Simulation summary

Br2·H2O [C2/c]
functional: r2SCAN+rVV10
magnetic moment per formula unit: 0.00 μB

Nd2O2(SO4) [C2/c]
functional: r2SCAN+rVV10
remark: 4f moments left out
magnetic moment per formula unit: 0.00 μB